{"compound": "Ca₃SiO₅", "space_group": "No. 186", "method": "MN12-SX", "computed largest gap near E_F [eV]": 3.910, "computed energy gap between occupied and unoccupied states [eV]": 3.910}
{"compound": "TiTa₂Nb₃ intermetallic", "space_group": "No. 123", "method": "PET-OMAD-S (machine-learned potential)", "lowest optical phonon frequency at Γ (imaginary shown as negative) [1/cm]": 51.63}
{"compound": "Cu3Se2", "space_group": "R32", "method": "PBEsol", "C33 [GPa]": 109.7, "C44 [GPa]": 20.71, "direction-averaged Drude plasma frequency [eV]": 2.964, "in-plane Drude plasma frequency [eV]": 2.425, "c-axis Drude plasma frequency [eV]": 3.820, "(ρλ)_avg over directions [10⁻¹⁶ Ω m²]": 14.21}
{"compound": "Pd2Cu4Au5", "space_group": "P-1", "method": "r²SCAN", "electron occupation of the 4d subshell per palladium atom": 9.5, "centre of gravity of the occupied Pd 4d states with respect to the Fermi energy [eV]": -2.49, "electron occupation of the 3d subshell per copper atom": 9.8, "centre of gravity of the occupied Cu 3d states with respect to the Fermi energy [eV]": -2.37, "electron occupation of the 5d subshell per gold atom": 9.7, "centre of gravity of the occupied Au 5d states with respect to the Fermi energy [eV]": -4.59}
{"compound": "Na₃LiZr₂Se₆ (sodium lithium zirconium selenide)", "space_group": "No. 12", "method": "HSE06", "computed direct band gap [eV]": 2.16, "computed band gap with SOC [eV]": 1.80, "computed smallest same-k valence-to-conduction gap with SOC [eV]": 2.13}
{"compound": "LiNpBr₆ (lithium neptunium bromide)", "space_group": "No. 148", "method": "HSE06", "computed bandgap energy [eV]": 1.90}
{"compound": "NiPdAg₂O₄ (nickel palladium silver oxide)", "space_group": "No. 10", "system": "+2% biaxial strain in the (001) plane, other dimensions held", "method": "PBEsol", "lowest optical phonon frequency at Γ (imaginary shown as negative) [1/cm]": 37.99}
{"compound": "K3VS4", "space_group": "Pnma", "system": "at 300 K", "method": "r2SCAN+rVV10", "frequency at which the normalised accumulated lattice thermal conductivity for 100 nm crystallites reaches 50% [1/cm]": 42, "frequency at which the normalised accumulated lattice thermal conductivity for 100 nm crystallites reaches 90% [1/cm]": 118}
{"compound": "IrAsS₄", "space_group": "No. 12", "system": "conduction electrons", "method": "HSE06 + spin-orbit coupling", "peak τ-scaled power factor σS²/τ at room temperature under the constraint abs(S) ≥ 100 μV K⁻¹ [×10¹⁰ W/(m K² s)]": 2.9, "peak τ-scaled power factor σS²/τ at 600 K under the constraint abs(S) ≥ 100 μV K⁻¹ [×10¹⁰ W/(m K² s)]": 7.9, "peak τ-scaled power factor σS²/τ at 900 K under the constraint abs(S) ≥ 100 μV K⁻¹ [×10¹⁰ W/(m K² s)]": 26}
{"compound": "CoSn(BO3)2", "space_group": "R-3", "method": "r2SCAN+U", "N_V (300 K) [cm^-3]": 8.2e+20, "energy offset ΔE to the next same-spin valence band [eV]": 0.07, "E_VBM − E_VBM(opposite spin) [eV]": 0.13}
{"compound": "Na₂TlCl₃ (sodium thallium chloride)", "space_group": "No. 26", "method": "optB86b-vdW", "V/N [Å³ per atom]": 25.5}
{"compound": "P-3m1 BaMg2Bi2(0001) on Cmcm SnSe(010)", "method": "r2SCAN+rVV10", "work of separation W_sep [J/m2]": 0.64, "smallest cross-interface atomic separation [angstrom]": 2.73}
{"compound": "Ti₂VS₆ (titanium vanadium sulfide)", "space_group": "No. 2", "method": "r2SCAN+rVV10", "Ti-3d N(E_F) per eV per Ti atom": 0.087, "V-3d N(E_F) per eV per V atom": 0.58, "S-3p N(E_F) per eV per S atom": 0.043}
{"compound": "Ca3MgS4", "space_group": "P4/mmm", "method": "r²SCAN", "band-gap shift per unit pressure [meV/GPa]": -39.1, "computed V(dE_g/dV) [eV]": 2.51, "computed change in the smallest direct energy gap per unit volumetric strain [eV]": 2.51, "bulk modulus B [GPa]": 64.1}
{"compound": "BaAuPb3", "space_group": "I4mm", "system": "on the lattice of BaAuIn3", "method": "r²SCAN", "lowest optical phonon frequency at Γ (imaginary shown as negative) [1/cm]": 30.90}
{"compound": "C₇H₁₄BiNO₂S₂", "space_group": "No. 4", "method": "r2SCAN+rVV10", "convex hull distance ΔE_hull [meV per atom]": 139, "cohesive energy of the solid [eV atom⁻¹]": 4.21, "density [g/cm³]": 2.55, "DFT+SOC formation energy [eV atom⁻¹]": -0.277}